* W<sub>8</sub>Al<sub>3</sub>B (P422, #89): PET-OMat-S (machine-learned potential) B<sub>0</sub> 235 GPa
* MnRhPtAl (F-43m): PET-OMat-S (machine-learned potential) (remark: doubtful: the cell is unstable against strain in DFT) B<sub>0</sub> 178 GPa
* YBeSi (I4<sub>1</sub>md, #109): r2SCAN B<sub>0</sub> 99 GPa
* HfGa<sub>2</sub>Al (I-4m2, #119): r2SCAN B<sub>0</sub> 116 GPa
* Cd<sub>3</sub>SnSSe<sub>3</sub> (Cm, #8): MACE-MPA-0 (machine-learned potential) B<sub>0</sub> 55 GPa
* BaSn2P2 (R-3m): r²SCAN+rVV10 B<sub>0</sub> 48 GPa
* Sc2CoP (Amm2): r2SCAN B<sub>0</sub> 106 GPa
* Hf<sub>2</sub>PtSi<sub>2</sub> (Immm, #71): PBEsol B<sub>0</sub> 186 GPa